Computed values

| compound | space group | system | method | result |
|---|---|---|---|---|
| BaLaTe₂ | R3̄m | (0001) biaxial strain, ε∥ = +2%, ε⊥ = 0 | DFT-PBEsol | N(E) within ~0.2 eV of EF 0.536 states/eV per atom; mean magnitude of the group velocity on the Fermi surface 4.990 10⁵ m/s; energy difference ΔE with respect to the unstrained lattice 8.517 meV per atom; mean in-plane stress (negative in compression) 1.780 GPa |
| Cu2CoSnSe4 | I-42m | - | DFT-r2SCAN | N(E) within ~0.2 eV of EF 0.084 states/eV per atom; spin polarisation of the electronic states near the Fermi level -8.17 %; maximum atom-resolved spin moment 2.334 μ_B |